RbKMg6Cd2P6 (space group No. 42) was studied in HSE06, where its mean distance from Rb to its 20 nearest neighbours equals 4.028 Å.
Within r2SCAN+rVV10 with HSE06 band edges, erbium replacing indium in chalcopyrite In0.5Ga0.5As (in the growth regime where the defect forms most readily) is found to have a formation energy with Fermi level at valence band top (charge 0) of 1.78 eV.
chalcopyrite ZnSnP2 (space group I-42d) was studied in r²SCAN, where its isochoric specific heat at 298 K equals 0.362 J/(g K).
BaCa4Pt2In (space group I4/mcm) was studied in r²SCAN, where its density equals 5.65 g/cm³, its energy above competing phases equals 56 meV/atom, its cohesive energy equals 3.73 eV/atom and its states at Fermi level equals 0.44 per eV per atom.
Within r²SCAN, D019 Ti3Al is found to have an energy of formation of -0.3 eV/atom. As measured, Ti3Al (P63/mmc) has a formation enthalpy of -0.26222 eV/atom (from fcc Al and alpha-Ti).
Within r2SCAN and r2SCAN+rVV10, Nd2(C3H2O6)3·6H2O (space group No. 155) (remark: signs depend on the cell's orientation) is found to have an ions' part of the Pockels coefficient (r11) of -0.43 pm/V and an ions' part of the Pockels coefficient (r41) of -0.33 pm/V.
Within r2SCAN+rVV10, C13H21BrN2O (space group No. 2) is found to have a mean Bader charge (C) of 0.19 e, a mean Bader charge (H) of 0.10 e, a mean Bader charge (O) of -1.22 e, a mean Bader charge (N) of -1.33 e and a mean Bader charge (Br) of -0.75 e.
Within PET-OMAD-S (machine-learned potential), Ga2BAs2Sb (space group No. 156) is found to have an energy of formation of 0.0 eV/atom.
Within r²SCAN, Zn2Ga8Al3 (space group No. 65) is found to have a permittivity at 633 nm (ε1) of -44 and a permittivity at 633 nm (ε2) of 29.
Within r2SCAN + spin-orbit coupling, electron transport in KNaGeO3 (space group No. 33) is found to have a highest power factor over relaxation time (300 K) of 2.7 ×10¹⁰ W/(m K² s), a highest power factor over relaxation time (600 K) of 7.6 ×10¹⁰ W/(m K² s) and a highest power factor over relaxation time (900 K) of 14 ×10¹⁰ W/(m K² s).
TaCuAl4 (space group P4/mmm) was studied in PBEsol, where its phonon-limited resistivity at 300 K equals 24 μΩ cm.
Within rVV10, SiGeS2Se2 (space group No. 164) is found to have a lowest optical phonon at the zone centre (negative if imaginary) of 26.28 cm⁻¹.
Within r²SCAN, Sc2MnGeC (space group P4/mmm) is found to have an elastic constant (C11) of 249 GPa, an elastic constant (C12) of 40.4 GPa, an elastic constant (C13) of 40.0 GPa, an elastic constant (C33) of 242 GPa, an elastic constant (C44) of 73.9 GPa and an elastic constant (C66) of 72.5 GPa.
Within r2SCAN+rVV10, Cs2Ac2NpSe6 (space group No. 12) is found to have an energy of formation of -1.9 eV/atom.
Within r²SCAN, AgCuHgSiS4 (space group No. 82) is found to have an energy of formation of -0.5 eV/atom.
Interstitial Li in Li4SeO5 (space group C2/c) was studied in HSE06 (remark: further charges may be stable), where its transition level above valence band (+1/0) equals 3.86 eV and its transition level below conduction band (+1/0) equals 0.95 eV.
Within LDA, Ca3Ga2O6 (space group No. 139) is found to have a mean electron mass of 0.38 m_e.
Within r²SCAN, CoNi2Pt (space group Pmm2) is found to have a states at Fermi level with spin-orbit coupling of 1.03 per eV per atom and a cohesive energy with spin-orbit coupling of 4.78 eV/atom.
Within r²SCAN, Ag2Au3Sn2 (space group C2/m) is found to have a nearest neighbours (Au–Au) of 2.76 Å, a nearest neighbours (Au–Sn) of 2.76 Å and a nearest neighbours (Ag–Au) of 2.86 Å.
PuBrCl (space group P3m1) was studied in HSE06, where its theoretical gap of one spin equals 5.18 eV.
Ba4Ir2O9 (space group No. 164) (T/K = 300) was studied in r²SCAN, where its median free path (heat carriers) equals 13 nm, its median speed (heat carriers) equals 2.3 km/s and its median lifetime (heat carriers) equals 5.7 ps.
OsPS (space group No. 14) was studied in r2SCAN + spin-orbit coupling (remark: The undoped crystal's own electrons and holes change the coefficient by 10 μV/K or more up to 10¹⁹ per cm³ at 900 K, and the second set's often at heavier doping and lower temperature too. Those values hang on the gap, and on giving electrons and holes the same relaxation time. r2SCAN usually makes a gap too narrow. HSE06 gives these bands a gap of 1.56 eV), where its undoped conductivity over relaxation time (best conducting, 600 K) equals 0.0011 ×10¹⁸ per Ω m s, its undoped conductivity over relaxation time (best conducting, 900 K) equals 0.050 ×10¹⁸ per Ω m s, its undoped conductivity over relaxation time (second, 600 K) equals 0.00080 ×10¹⁸ per Ω m s, its undoped conductivity over relaxation time (second, 900 K) equals 0.037 ×10¹⁸ per Ω m s, its undoped conductivity over relaxation time (third, 600 K) equals 0.00039 ×10¹⁸ per Ω m s and its undoped conductivity over relaxation time (third, 900 K) equals 0.019 ×10¹⁸ per Ω m s.
VMoPd8 (space group No. 83) (constrained to the VMoNi8 lattice) was studied in r2SCAN+rVV10, where its density of states within about 0.2 eV of the Fermi level equals 0.630 states/eV per atom.
NaMg3(CO3)4 (space group No. 155) was studied in r²SCAN, where its volume equals 10 Å³/atom.
Ba2NiO4 (space group No. 139) (T/K = 300) was studied in r2SCAN+U, where its frequency below which heat is carried in 100 nm grains (50%) equals 78 cm-1 and its frequency below which heat is carried in 100 nm grains (90%) equals 232 cm-1.
Within r²SCAN, marcasite-type CrSb2 (remark: without LO-TO splitting) is found to have a top optical phonon of 262 cm-1.
YBi5 (space group No. 65) was studied in r2SCAN+rVV10, where its states at the Fermi level equals 0.63 per eV per atom.
Hf3Mn2Zn (space group No. 123) was studied in r²SCAN, where its field gradient Vzz (Mn) equals 0.32 ×10²¹ V/m², its field gradient's asymmetry (Mn) equals 0.00, its quadrupole coupling size (Mn) equals 2.57 MHz, its highest NQR line (Mn) equals 0.772 MHz, its field gradient Vzz (Zn) equals 0.36 ×10²¹ V/m² and its field gradient's asymmetry (Zn) equals 0.00.
WCo4Cu (space group No. 216) was studied in PBEsol, where its volume equals 11 Å³/atom.
Zn3In2Se6 (space group R3) was studied in strained cells' levels (r2SCAN, without spin-orbit coupling), where its holes' deformation potential equals 1.7 eV.
Within r²SCAN, Cr2Pd3Pt3 (space group No. 47) is found to have a volume of 15 Å³/atom.
Within r2SCAN+rVV10, LaYTeS (space group No. 160) is found to have a permittivity at 633 nm (ε1) of -4.5 and a permittivity at 633 nm (ε2) of 6.7.